Calculated properties

DFT (r2SCAN) gives Mg5Sn3 (Cmmm) a N(E<sub>F</sub>) with SOC of 0.32 per eV per atom.

hybrid DFT (HSE06) gives PuLiBr<sub>5</sub> (C2/c, no. 15) a calculated direct band gap of 1.96 eV.

r²SCAN+U gives FeBa<sub>2</sub>As<sub>2</sub>O<sub>6</sub> (C2/m, no. 12) a magnetic moment of 0.4 Bohr magnetons per atom.

DFT (r2SCAN) gives Pt<sub>3</sub>Co<sub>3</sub>Ti<sub>2</sub> (Pmmm, no. 47) a cell volume per atom of 13 Å3/atom.

DFT (r2SCAN) predicts that TiRhSr<sub>3</sub>O<sub>7</sub> (I4mm, no. 107) has an average volume of strontium atoms by Bader partitioning of 16.1 Å3, an average volume of rhodium atoms by Bader partitioning of 10.2 Å3, an average volume of titanium atoms by Bader partitioning of 6.7 Å3 and an average volume of oxygen atoms by Bader partitioning of 12.9 Å3.

DFT (r2SCAN) predicts that AlY<sub>5</sub>Ge<sub>5</sub> (Cmcm, no. 63) has an electric field gradient V<sub>zz</sub> at Al of -2.33 ×10²¹ V/m², a η of the EFG at Al of 0.25, a size of the Al NMR quadrupolar coupling C<sub>Q</sub> of 8.25 MHz and a highest ν<sub>NQR</sub>(Al) of 2.44 MHz.

r²SCAN+D3(BJ)-ATM predicts that orthorhombic potassium cyanide (Pmmn, no. 59) has a minimum optical phonon frequency ω<sub>min</sub> at the Γ point (imaginary modes negative) of 54.96 cm⁻¹, a ⟨ε<sub>∞</sub>⟩ of 2.043 and a static refractive index n(0) averaged over directions of 1.429. Measurements on KCN (cubic, Fm-3m) find a refractive index of 1.41 (at 589 nm).

DFT (r2SCAN) predicts that La3Au2Zn (P4/mmm) has a reflectance at a wavelength of 450 nm of 54 %, a reflectance at a wavelength of 550 nm of 65 %, a reflectance at a wavelength of 633 nm of 60 % and a reflectance at a wavelength of 650 nm of 60 %.

r²SCAN+rVV10 predicts that ScAl<sub>3</sub>N<sub>4</sub> (010) (Cm) [wurtzite (11-20)] covered by TaO<sub>2</sub> (100) (P4<sub>2</sub>/mnm) (remark: this method failed a lab check: work of separation) has a separation work of 2.64 J m-2.

DFT-PBEsol predicts that CuAl6Sb2 (P-62m) (remark: doubtful) has a D(E) averaged from about 0.2 eV below to about 0.2 eV above E<sub>F</sub> of 0.406 states/eV per atom.

DFT (r2SCAN) predicts that MgInB<sub>2</sub>O<sub>6</sub> (R-3, no. 148) has a reflectance at a wavelength of 450 nm of 5 %, a reflectance at a wavelength of 550 nm of 9 %, a reflectance at a wavelength of 633 nm of 7 % and a reflectance at a wavelength of 650 nm of 7 %.

r²SCAN+U gives iron pyroborate (P1, no. 1) a shortest B–O distance of 1.35 Å and a shortest Fe–O distance of 1.95 Å.

hybrid DFT (HSE06) gives Ti<sub>2</sub>AlO<sub>4</sub> (I-4, no. 82) a calculated band gap E<sub>g</sub> of 1.1 eV.

DFT (r2SCAN) predicts that Pt<sub>2</sub>Sr<sub>3</sub> (R-3, no. 148) has a number of electrons per f.u. not assigned to any atom of 0.04.

r²SCAN+rVV10 gives EuICl (Pmmn, no. 59) a cell volume per atom of 39 Å3/atom.

DFT (r2SCAN) gives Y4Hf3O12 (P-1) a K<sub>0</sub> of 174 GPa.

DFT (r2SCAN) predicts that Zn<sub>6</sub>NbHf<sub>2</sub> (P6/mmm, no. 191) has an enthalpy of formation of -0.2 eV per atom.

r²SCAN with spin–orbit coupling predicts that electrons as charge carriers in CsHS<sub>2</sub>O<sub>6</sub>F<sub>2</sub> (C2/c, no. 15) has a (S²σ/τ)_max at T = 300 K of 3.1 ×10¹⁰ W/(m K² s), a (S²σ/τ)_max at T = 600 K of 8.7 ×10¹⁰ W/(m K² s) and a (S²σ/τ)_max at T = 900 K of 16 ×10¹⁰ W/(m K² s).

r²SCAN+rVV10 gives HfO<sub>2</sub> (111) (Fm-3m) covered by HfMo<sub>2</sub> (111) (Fd-3m) a smallest cross-interface atomic separation of 2.10 Å and an interface dipole of -0.14 eV.

DFT (r2SCAN) gives the (11-20) surface of CaLaAl (P63/mmc) a specific surface energy of 0.9 J m-2.

r²SCAN+rVV10 predicts that R-3m Bi2Se3(0001) on P-3m1 BaMg2Sb2(0001) has a separation work of 0.421 J m-2, a smallest cross-interface atomic separation of 2.84 Å and an interface dipole of 0.426 eV.

TASK predicts that Mg substituting for In (next to 3 P and 1 Sb) in In3Al3P5Sb (Pm) (1 in 6) has a calculated E<sub>gap</sub> (HOMO-LUMO) of 0.000 eV.

r²SCAN with spin–orbit coupling gives In<sub>2</sub>La<sub>2</sub>BaS<sub>7</sub> (Pbam, no. 55) a spin splitting ΔE<sub>VB</sub> of 0.00 meV, a valence-band linear Rashba/Dresselhaus spin-splitting coefficient of 0.00 eV Å, a conduction-band spin splitting of 0.00 meV and a SOC-induced spin-splitting parameter α (conduction band) of 0.00 eV Å.

DFT (r2SCAN) predicts that Y2WO6 (P2/c) has an electron effective mass in a direction tilted 9 degrees from the a axis of 3.7 m0, an electron mass 9° off the ab-plane normal of 7.4 m0 and an effective mass of electrons along the crystallographic b axis of 7.9 m0.

r²SCANh predicts that BeCu<sub>2</sub>SiTe<sub>4</sub> (I-4, no. 82) has an enthalpy of formation of -0.3 eV per atom.

TASK gives LuNi2TaO6 (R3) a calculated band gap E<sub>g</sub> of 2.1 eV.

r²SCAN+rVV10 and r²SCAN predicts that Ca<sub>2</sub>BaAs<sub>2</sub> (P-3m1, no. 164) has a Froehlich coupling parameter of the electron polaron of 1.58, a polaron binding energy for electrons of 36 meV, an effective mass of the electron polaron of 0.79 m0, a valence-band Fröhlich constant of 2.36 and a binding energy E<sub>pol</sub> of a hole polaron of 54 meV.

r²SCAN with HSE06 band edges gives the point defect Al<sub>Mg</sub> in CoMgBO<sub>4</sub> (Pnma, no. 62) (in the growth that favours it most) a formation energy E<sub>f</sub> of the defect with charge +1 for a Fermi level at the top of the valence band of -1.97 eV and a formation energy E<sub>f</sub> of the defect with charge 0 for a Fermi level at the top of the valence band of 1.29 eV.

r²SCAN+rVV10 with HSE06 band edges gives RuIn<sub>3</sub> (100) (P4<sub>2</sub>/mnm) on a Sc<sub>4</sub>C<sub>3</sub> (100) (I-43d) substrate a valence band offset ΔE<sub>v</sub> (positive if lower in Sc<sub>4</sub>C<sub>3</sub>) of -0.23 eV and a conduction band offset ΔE<sub>c</sub> (positive if lower in Sc<sub>4</sub>C<sub>3</sub>) of -0.64 eV.

rVV10+SOC predicts that the (010) surface of BaSr2RhO5 (Immm) (5.9 Å film) has a D(E) averaged from about 0.2 eV below to about 0.2 eV above E<sub>F</sub> of 0.442 states/eV per atom, a largest single-site spin moment (m<sub>max</sub>) of 0.472 μB and a largest absolute orbital contribution to an atom's magnetic moment of 0.035 μB.

DFT (r2SCAN) predicts that AlYGeO<sub>5</sub> (Pbam, no. 55) has a cell volume per atom of 11 Å3/atom.

r²SCAN+rVV10 predicts that PtRhBa<sub>2</sub> (R3m, no. 160) has an ε″ (interband, 3 eV) of 8.7 and an ε″ (interband, 5 eV) of 4.3.